Simulation summary

When AcRhSbO6 in P-31c is calculated with r²SCAN, the rms band velocity at the Fermi level is 0.61 ×10⁵ m/s. When Sc4RuRh in P4/mmm is calculated with r²SCAN, the rms band velocity at the Fermi level is 2.91 ×10⁵ m/s and the ω_p,max is 3.19 eV.